Cl5CrCs2 (space group P4/mmm, #123) by r2SCAN+U+rVV10 shifted to the HSE06 gap => RI (long-wavelength limit) 1.72, ε_∞ 2.97, n at 589 nm 1.77, zero-frequency electronic birefringence Δn(0) 0.007, birefringence at 589 nm 0.019, V-number 21
KO4Tl2V (space group Pmn2_1, #31) by r2SCAN+rVV10 shifted to the HSE06 gap => RI (long-wavelength limit) 2.10, ε_∞ 4.43, n at 589 nm 2.21, zero-frequency electronic birefringence Δn(0) 0.047, birefringence at 589 nm 0.059, V-number 13
PbCrOsO6 (space group P312) by r2SCAN shifted to the HSE06 gap => RI (long-wavelength limit) 3.94, ε_∞ 15.5, n at 589 nm 2.25, zero-frequency electronic birefringence Δn(0) 1.137, birefringence at 589 nm 1.747, direct absorption onset at α = 1 μm⁻¹ 0.74 eV
Br10FeLa6 (space group P4_1, #76) by r2SCAN+rVV10 shifted to the HSE06 gap => RI (long-wavelength limit) 2.62, ε_∞ 6.88, n at 589 nm 2.76, zero-frequency electronic birefringence Δn(0) 0.027, birefringence at 589 nm 0.182, direct absorption onset at α = 1 μm⁻¹ 1.31 eV
KAl3Si3O10(OH)2 (space group Cc) by r2SCAN shifted to the HSE06 gap => RI (long-wavelength limit) 1.56, ε_∞ 2.45, n at 589 nm 1.57, zero-frequency electronic birefringence Δn(0) 0.009, birefringence at 589 nm 0.010, V-number 85 [observed: KAl3Si3O10(OH)2 (muscovite, C2/c): refractive index 1.6 (at 589 nm, single value); KAl3Si3O10(OH)2 (muscovite, C2/c): size of the birefringence 0.038 (single crystal, representative value for natural mineral)]
BaBiF7Zn (space group P2_1/c, #14) by r2SCAN shifted to the HSE06 gap + spin-orbit coupling => RI (long-wavelength limit) 1.66, ε_∞ 2.75, n at 589 nm 1.68, zero-frequency electronic birefringence Δn(0) 0.027, birefringence at 589 nm 0.029, V-number 44
Ag2F6NiPd (space group P-1, #2) by r2SCAN+U shifted to the HSE06 gap => RI (long-wavelength limit) 1.79, ε_∞ 3.21, n at 589 nm 1.84, zero-frequency electronic birefringence Δn(0) 0.066, birefringence at 589 nm 0.086, V-number 18
ClFINp (space group R3m, #160) by r2SCAN+rVV10 shifted to the HSE06 gap => RI (long-wavelength limit) 1.97, ε_∞ 3.86, n at 589 nm 2.02, zero-frequency electronic birefringence Δn(0) 0.017, birefringence at 589 nm 0.025, V-number 25